MACE-MPA-0 (machine-learned potential) predicts that In2CuAgAu2 in C2 has a minimum optical phonon frequency ω_min at the Γ point (imaginary modes negative) of 23.31 cm^-1.

r²SCAN+U gives Mo2MgO5 in Cmcm a ΔE_f of -2.21 eV/atom.

r²SCAN predicts that InMg2Y8 in C2/m has a stiffness coefficient c44 of 27.8 GPa, a stiffness coefficient c55 of 21.6 GPa, a stiffness coefficient c66 of 32.0 GPa, a stiffness coefficient c15 of -6.7 GPa, a stiffness coefficient c25 of 13.9 GPa and a stiffness coefficient c35 of -8.2 GPa.

r²SCAN predicts that ScRhIn in Pnma has a V_zz(In) of -15.4 ×10²¹ V/m², a η_Q(In) of 0.05, an absolute value of eQV_zz/h at the indium nucleus of 287 MHz and a highest In NQR frequency of 47.8 MHz.

r²SCAN gives ZrCdLi2F8 in I-4 (at 300 K) a phonon thermal conductivity in the a direction inside one 100 nm grain of 2.3 W/m·K, an intragranular κ_lat along the b axis (grain size 100 nm) of 2.3 W/m·K and a c-axis κ_ph within one 100 nm crystallite of 2.5 W/m·K.

r²SCAN with HSE06 band edges gives the boron self-interstitial (B_i) in Na2RbBO3 in Pmmn (remark: further charges may be stable) a number of singly occupied orbitals in the +3 charge state of 0.00, a number of singly occupied orbitals in the 0 charge state of 1 and a number of singly occupied orbitals in the -1 charge state of 0.00.

r²SCAN gives Mg3Ni2In2 in R-3m a compression modulus of 75 GPa.

r²SCAN with HSE06's shift predicts that Hf–Y–Lu–O glass (23.6 at.% Hf, 7.8 at.% Y, 3.9 at.% Lu and 64.7 at.% O) (remark: a learned potential made the glass) has a computed Tauc optical gap of 5.470 eV and a refractive index n at λ = 633 nm of 2.051.

r²SCAN+rVV10 with HSE06 band edges predicts that rhombohedral KNdS2 (10-14) contacted by cubic LaZn (100) (remark: this method failed a lab check: a barrier's change between two metals on one substrate; 4f levels left out) has a Φ_Bn of 0.616 eV and a Φ_Bp of 2.46 eV.

HSE gives Mg2GeSiAs4 in I-42m a ΔE_f of -0.30 eV/atom.

r²SCAN predicts that PbCaNa2O4 in P2/m has a ΔE_f of -1.90 eV/atom.

r²SCAN+rVV10 predicts that a film of rhombohedral Sb (0001) on rhombohedral KBrO3 (11-20) (remark: this method failed a lab check: work of separation) has a work of separation per unit area of 0.23 J/m^2.

r²SCAN+rVV10 predicts that C2/m Ni3Sn4(100) on Pbcn CaNb2O6(110) has a shortest distance across the interface of 1.83 Å.

r²SCAN predicts that IrNaCs2F6 in R-3m has a mean Cs Bader volume of 32.8 Å³, a mean Na Bader volume of 7.7 Å³, a mean Ir Bader volume of 13.6 Å³ and a mean F Bader volume of 14.6 Å³.

HSE06+D3(BJ) gives Sn4S4SeTe3 in P3m1 (remark: doubtful: it includes the strain energy of another functional's geometry) a ΔE_f of -0.32 eV/atom.

PET-OMat-S (machine-learned potential) gives PbSi4C in Imm2 a minimum optical phonon frequency ω_min at the Γ point (imaginary modes negative) of 80.03 cm^-1.